Calculated properties

## Nb₆Mo₅Cu (Immm, No. 71)
r2SCAN results
ΔE_hull: 53 meV/atom
E_coh: 5.95 eV atom⁻¹
D(EF): 0.68 per eV per atom
Sommerfeld parameter γ from the bare DOS at EF: 19.1 mJ/(mol K²)
density: 9.25 g/cc

## La₂Ni₅Zn₅ (Pmmm, No. 47)
r2SCAN results
ΔE_hull: 31 meV/atom
E_coh: 3.54 eV atom⁻¹
D(EF): 0.62 per eV per atom
Sommerfeld parameter γ from the bare DOS at EF: 17.6 mJ/(mol K²)
density: 7.90 g/cc

## Nb14WAu (Cmmm)
r2SCAN results
ΔE_hull: 15 meV/atom
E_coh: 6.37 eV atom⁻¹
D(EF): 0.91 per eV per atom
Sommerfeld parameter γ from the bare DOS at EF: 34.2 mJ/(mol K²)
density: 9.83 g/cc
ΔHf (incl. SOC): -0.037 eV atom⁻¹

## CrB-type nickel monoboride (NiB)
PBEsol+DMFT results
electronic specific-heat coefficient γ: 1.440 mJ/(mol K²)

## CrMnCoSi (F4̄3m, No. 216)
r2SCAN results
ΔE_hull: 13 meV/atom
E_coh: 4.37 eV atom⁻¹
D(EF): 0.31 per eV per atom
Sommerfeld parameter γ from the bare DOS at EF: 2.88 mJ/(mol K²)
density: 6.88 g/cc

## G-phase Ti₆Ni₁₆Ge₇
r2SCAN results
ΔE_hull: 30 meV/atom
E_coh: 4.97 eV atom⁻¹
D(EF): 0.59 per eV per atom
Sommerfeld parameter γ from the bare DOS at EF: 40.3 mJ/(mol K²)
density: 8.01 g/cc

## Al₂S₃ (aluminum sulfide) (Cc, No. 9)
r2SCAN results
heat capacity at constant volume (50 K): 19.5 J/(mol K)
heat capacity at constant volume (100 K): 48.5 J/(mol K)
heat capacity at constant volume (200 K): 87.0 J/(mol K)
heat capacity at constant volume (298 K): 104.0 J/(mol K)
heat capacity at constant volume (600 K): 119.0 J/(mol K)
heat capacity at constant volume (1000 K): 122.5 J/(mol K)
experiment: Al2S3 (P61): heat capacity = 105.1 J/(mol K) (single crystal, 298 K)

## YBi₂O₄I (P4/mmm, No. 123)
r2SCAN results
vibrational entropy S_vib at T = 50 K: 30.4 J/(mol K)
vibrational entropy S_vib at T = 100 K: 80.8 J/(mol K)
vibrational entropy S_vib at T = 200 K: 165.6 J/(mol K)
vibrational entropy S_vib at T = 298 K: 230.4 J/(mol K)
vibrational entropy S_vib at T = 600 K: 358.4 J/(mol K)
vibrational entropy S_vib at T = 1000 K: 457.6 J/(mol K)

## Ba₈Bi₅As (I4̄, No. 82)
r2SCAN+rVV10 results
ΔE_hull: 35 meV/atom
E_coh: 3.58 eV atom⁻¹
D(EF): 1.00 per eV per atom
Sommerfeld parameter γ from the bare DOS at EF: 32.9 mJ/(mol K²)
density: 6.40 g/cc
ΔHf (incl. SOC): -1.212 eV atom⁻¹

## La₂TiZnAs₂O₂ (P4̄m2, No. 115), in the unit cell of La₂TiZnSb₂O₂
PBEsol+DMFT results
electronic specific-heat coefficient γ: 19.056 mJ/(mol K²)

## SrLaY₂S₄ (P2/m, No. 10)
r2SCAN results
ΔE_hull: 26 meV/atom
E_coh: 5.56 eV atom⁻¹
D(EF): 0.41 per eV per atom
Sommerfeld parameter γ from the bare DOS at EF: 7.76 mJ/(mol K²)
density: 4.71 g/cc

## Ni₅Ge (Cmme, No. 67)
PBEsol+DMFT results
electronic specific-heat coefficient γ: 27.798 mJ/(mol K²)

## Ge3SiO8 (Cmmm)
PBEsol results
min. optical phonon freq. at Γ (imag. as negative): 167.6 cm⁻¹
average linear thermal expansion coefficient at 300 K: 5.180 ×10⁻⁶ K⁻¹
average Grüneisen parameter at 300 K: 1.217
Cp(300 K): 199.8 J/(mol K)
S_298.15: 149.5 J/(mol K)

## amorphous silicon boron oxynitride (Si₀.₉₅B₀.₀₅O₁.₈₃N₀.₀₉₆)
r2SCAN+rVV10 results
remark: a learned potential made the glass; the cells have voids
S_vib at T = 300 K: 1.62 k_B per atom
phonon zero-point energy: 107 meV/atom

## VAlO₂ (R3̄m, No. 166)
PBEsol+DMFT results
electronic specific-heat coefficient γ: 18.636 mJ/(mol K²)

## In₂VTe₄ (P3̄m1, No. 164)
r2SCAN+rVV10, harmonic results
upper edge divided by lower edge of the lowest-frequency gap in the r2SCAN phonon spectrum (set to 1 without a gap): 1.1
vibrational zero-point energy at the r²SCAN level: 22.2 meV/atom
DFT (r2SCAN) vibrational entropy at T = 298 K: 301.0 J/(mol K)

## Gd₂AsIBr (P3m1, No. 156)
r2SCAN+rVV10 results
ΔE_hull: 2 meV/atom
E_coh: 4.72 eV atom⁻¹
D(EF): 0.35 per eV per atom
Sommerfeld parameter γ from the bare DOS at EF: 4.10 mJ/(mol K²)
density: 6.50 g/cc
ΔHf (incl. SOC): -1.804 eV atom⁻¹

## VCoGe (Pnma, No. 62)
PBEsol+DMFT results
electronic specific-heat coefficient γ: 4.047 mJ/(mol K²)

## Ru (ruthenium) (Fm3̄m, No. 225)
PBEsol+DMFT results
electronic specific-heat coefficient γ: 3.145 mJ/(mol K²)
experiment: Ru (P63/mmc): Sommerfeld coefficient = 2.95 mJ/(mol K²)

## Fe₄BiSb₁₂ (Im3̄, No. 204)
r2SCAN results
ΔE_hull: 100 meV/atom
E_coh: 2.93 eV atom⁻¹
D(EF): 0.29 per eV per atom
Sommerfeld parameter γ from the bare DOS at EF: 11.7 mJ/(mol K²)
density: 7.85 g/cc
ΔHf (incl. SOC): 0.092 eV atom⁻¹

## TiTaMnNi (F4̄3m, No. 216), in the unit cell of TiTaMnIr
PBEsol+DMFT results
electronic specific-heat coefficient γ: 14.152 mJ/(mol K²)

## Ti₃Co₂Au₃ (P6̄2m, No. 189), at p = 4 GPa
PBEsol+DMFT results
electronic specific-heat coefficient γ: 19.744 mJ/(mol K²)

## amorphous Se₀.₄₈Te₀.₄₇Ge₀.₀₅
r2SCAN+rVV10 results
remark: a learned potential made the glass
S_vib at T = 300 K: 5.72 k_B per atom
phonon zero-point energy: 20.6 meV/atom

## GaAlO3 (R3c)
PBEsol results
min. optical phonon freq. at Γ (imag. as negative): 189.1 cm⁻¹
average linear thermal expansion coefficient at 300 K: 6.144 ×10⁻⁶ K⁻¹
average Grüneisen parameter at 300 K: 1.324
Cp(300 K): 88.10 J/(mol K)
S_298.15: 68.00 J/(mol K)